Computed values

Crystal, Symmetry, Functional, Result
monoclinic Rb2PbUSe4, P2/m, r2SCAN+rVV10, energy above the hull (EAH) 0.0 meV/atom; energy of cohesion 4.07 eV per atom; ρ 6.01 g/cm³; formation energy with SOC -1.337 eV per atom
C8H6Cd2I4N4, P21/c, r2SCAN+rVV10, energy above the hull (EAH) 257 meV/atom; energy of cohesion 4.38 eV per atom; ρ 3.79 g/cm³; formation energy with SOC -0.074 eV per atom
tetragonal Ba2ZnSe2F2, P-4m2, r2SCAN, energy above the hull (EAH) 20 meV/atom; energy of cohesion 4.47 eV per atom; ρ 5.43 g/cm³
LaCoS3, Pnma, r2SCAN, energy above the hull (EAH) 71 meV/atom; energy of cohesion 4.95 eV per atom; ρ 5.25 g/cm³
cubic La20Co8C12Te7, Fm-3m, r2SCAN, energy above the hull (EAH) 0.0 meV/atom; energy of cohesion 5.56 eV per atom; ρ 6.53 g/cm³; formation energy with SOC -0.799 eV per atom
tetragonal RbMgBi, P4/nmm, r2SCAN+rVV10, energy above the hull (EAH) 0.0 meV/atom; energy of cohesion 2.35 eV per atom; ρ 5.02 g/cm³; formation energy with SOC -0.596 eV per atom
triclinic C13H11NSSe, P-1, r2SCAN+rVV10, energy above the hull (EAH) 273 meV/atom; energy of cohesion 4.95 eV per atom; ρ 1.72 g/cm³
triclinic C14H14AgClN4O4, P-1, r2SCAN+rVV10, energy above the hull (EAH) 457 meV/atom; energy of cohesion 4.67 eV per atom; ρ 2.01 g/cm³
rhombohedral KNa2YCl6, R3, r2SCAN+rVV10, energy above the hull (EAH) 27 meV/atom; energy of cohesion 3.94 eV per atom; ρ 2.34 g/cm³
orthorhombic Ba3SnS4, Pmm2, r2SCAN+rVV10, energy above the hull (EAH) 53 meV/atom; energy of cohesion 4.74 eV per atom; ρ 4.45 g/cm³; formation energy with SOC -1.935 eV per atom
monoclinic SrBO2(OH), P21/c, r2SCAN, energy above the hull (EAH) 0.0 meV/atom; energy of cohesion 5.69 eV per atom; ρ 3.42 g/cm³
monoclinic C17H19NO2, Cc, r2SCAN+rVV10, energy above the hull (EAH) 175 meV/atom; energy of cohesion 4.90 eV per atom; ρ 1.30 g/cm³